Ga4SnSb2Se (I-4) | DFT (r2SCAN) | volume 27.9 Å³/atom
Y2Cu3AuGa4 (P-4m2) | DFT (r2SCAN) | interband ε2 (3 eV) 8.5 | interband ε2 (5 eV) 8.5
GaRuNbO6 (P42nm) | DFT (r2SCAN) | net magnetic moment 0.00 μB/atom
HfTi4Sn (P6/mmm) | DFT (r2SCAN) | net magnetic moment 0.00 μB/atom
MgSO4 (Cmcm) | DFT (r2SCAN) | band edge's slope at 300 K (valence edge at a fixed lattice) 0.50 meV/K | band edge's zero point shift (valence edge at a fixed lattice) 454 meV | band edge's shift at 300 K (valence edge at a fixed lattice) 530 meV
BaIn2Te4 (Cccm) | r2SCAN+rVV10 | bulk modulus 24 GPa
ScTaCr4 (F-43m) | DFT (r2SCAN) | states at the Fermi level 0.44 per eV per atom
cubic Ag2O (Pn-3m) | DFT (r2SCAN) | net magnetic moment 0.00 μB/atom
Bi2MnSe4 (C2/m), (001) surface plane, outermost layer Se, subsurface Bi | r2SCAN+rVV10 | mean surface energy 0.30 J/m² | mean tensile surface stress averaged over directions -0.1 N/m
NbVFe2Sb2 (Pm) | DFT (r2SCAN) | bulk modulus 123 GPa
CaFe2As2 (I4/mmm) | DFT (r2SCAN) | log moment slope with log volume 0.58 | hydrostatic bulk modulus 60.1 GPa
AgMgCrF6 (P-31c), at 600 K | r2SCAN+U | frequency below which heat is carried (50%) 57 cm-1 | frequency below which heat is carried (90%) 296 cm-1
La2Al3Ge (P-6m2) | TASK | density of states within about 0.2 eV of the Fermi level 0.364 states/eV per atom
Sc8Zr2In (C2/m) | DFT (r2SCAN) | nearest neighbours (Sc–Zr) 3.12 Å | nearest neighbours (Sc–Sc) 3.17 Å | nearest neighbours (Sc–In) 3.18 Å
defect chalcopyrite ZnGa2S4 (I-4), evaluated at temperature T = 300 K | DFT (r2SCAN) | cubic forces at classical thermal displacements percent of harmonic 17 | four phonon percent of heat carrying phonons scattering 7 | tunnelling percent of conductivity 0.00
Hf0.9Mg0.1O1.16N0.5/4H-SiC heterojunction | r2SCAN with hybrid band edges (remark: a learned potential made the glass) | hole barrier 1.18 eV
Rh2Co3 (I4/mmm) | BEEF-vdW | calculated band gap 0.00 eV
CaYMn2O6 (Pmn21) | hybrid DFT (HSE06) | calculated gap of one spin 4.63 eV
BaGa2Se4 (Cccm) | r2SCAN+rVV10 | rms displacement along one axis at 0 K (Ba) 0.043 Å | rms displacement along one axis at 0 K (Ga) 0.045 Å | rms displacement along one axis at 0 K (Se) 0.045 Å
Li2La2Sb2S (I4/mmm) | hybrid DFT (HSE06) | calculated band gap 0.08 eV
IrGe4 (P3121), evaluated at temperature T = 600 K | DFT (r2SCAN) (remark: metallic, and in good metals electrons carry most of the heat; the lattice part leaves out scattering by electrons, so may be too high) | lattice thermal conductivity 2.3 W/(m K) | isotopically pure lattice thermal conductivity 2.3 W/(m K) | lattice thermal conductivity in 100 nm grains 1.6 W/(m K) | lattice thermal diffusivity 0.98 mm²/s | isochoric heat capacity 2.33 MJ/(m³ K) | heat capacity weighted anharmonic linewidth percent of frequency 2.9
Ga(OH)3 (R-3) | r2SCAN+SOC | valence spin splitting 0.00 meV | valence spin splitting coefficient α 0.00 eV Å | conduction spin splitting 0.00 meV | conduction spin splitting coefficient α 0.00 eV Å
Cu2CdO4 (I41/a) | DFT (r2SCAN) | rms displacement at 298 K (Cu, c) 0.058 Å | rms displacement at 298 K (Cu, perpendicular to c) 0.069 Å | rms displacement at 298 K (Cd, c) 0.077 Å | rms displacement at 298 K (Cd, perpendicular to c) 0.079 Å | rms displacement at 298 K (O, c) 0.070 Å | rms displacement at 298 K (O, perpendicular to c) 0.086 Å
AsPO5 (C2/c) | DFT (r2SCAN) | calculated band gap 3.56 eV